Simulation summary

Se8 Zr5 (R-3m) by GFN1-xTB (tight binding) → volume of the unit cell (hexagonal axes) 961.6 Å³, number of formula units Z 3
Co1 S1 Se1 (Pmn2_1) by BEEF-vdW → volume of the unit cell (Z = 2) 97.42 Å³
NaOH·4H2O (Amm2) by r²SCAN+rVV10 → volume of the unit cell (30 atoms) 246.3 Å³
Al1 As1 Ge2 Si2 (P3m1) by r2SCAN meta-GGA → volume of the unit cell (Z = 1) 131.5 Å³, volume per atom 21.91 Å³